Crystal, Symmetry, Functional, Result
BaV2O8Se, Pnma, r²SCAN0, volume of the unit cell (Z = 4) 670.6 Å³
AgCo3Ti8, P4/mmm, EAM (force field), volume of the unit cell (Z = 1) 192.0 Å³; volume per atom 16.00 Å³
Li2SrSiTe4, I222, HSE06, volume of the unit cell 479.9 Å³; number of formula units Z 2; volume per atom 30.00 Å³
FeGaAl11, Cm, PBE, volume of the unit cell (26 atoms) 416.8 Å³
SnGa2In, Fm-3m, PET-OMAD-S (machine-learned potential), volume of the unit cell (16 atoms) 355.3 Å³
CuBSSe, Cc, PBEsol, volume of the unit cell 242.0 Å³; number of formula units Z 4
Fe2CaSrO4, I4/mmm, PET-OMat-S (machine-learned potential), volume of the unit cell 217.9 Å³; number of atoms in the cell 16; volume per atom 13.62 Å³
AlSr2SbO5, P2_1, r2SCAN, volume of the unit cell (Z = 2) 274.0 Å³